When B2 CoAl in Pm-3m is calculated with PBEsol (remark: doubtful), the density of states within about 0.4 eV of the Fermi level is 0.430 states/eV per atom.

When NbZrTi2Si4 in Pm is calculated with r²SCAN, the density of states within about 0.4 eV of the Fermi level is 0.402 states/eV per atom.

We ran PBE+D4 on hexagonal close-packed Na and found that its density of states within about 0.4 eV of the Fermi level is 0.466 states/eV per atom.

We ran PBE on Pd4B3 in C2/c and found that its density of states within about 0.4 eV of the Fermi level is 0.322 states/eV per atom.

We ran PBEsol on Sr in Im-3m and found that its density of states within about 0.4 eV of the Fermi level is 1.279 states/eV per atom, its shear modulus (Hill average) is 7.19 GPa, its Young's modulus (Hill average) is 18.21 GPa, its elastic constant C11 is 15.58 GPa, its elastic constant C12 is 11.68 GPa and its elastic constant C44 is 15.82 GPa. Experimentally, Sr (fcc, Fm-3m) has a Young's modulus of 15.69 GPa. Experimentally, Sr (α (fcc), Fm-3m) has a shear modulus of 6.2 GPa.

We ran PBEsol on MgSn2ZnO4 in Cmmm and found that its density of states within about 0.4 eV of the Fermi level is 0.159 states/eV per atom.

We ran optB88-vdW on NbMoS2Se2 in P-6m2 and found that its density of states within about 0.4 eV of the Fermi level is 0.489 states/eV per atom.

We ran PBEsol on Ta in Im-3m and found that its density of states within about 0.4 eV of the Fermi level is 1.273 states/eV per atom, its shear modulus (Hill average) is 68.40 GPa, its Young's modulus (Hill average) is 185.0 GPa, its elastic constant C11 is 286.4 GPa, its elastic constant C12 is 170.9 GPa and its elastic constant C44 is 76.58 GPa. As measured, it has a shear modulus of 69 GPa (0 K), a Young's modulus of 188 GPa (bcc), a C11 of 266.8 GPa (bcc, single crystal, 300 K, adiabatic), a C12 of 154.46 GPa (cubic, single crystal, 298 K) and a C44 of 82.6 GPa (cubic, single crystal, 298 K).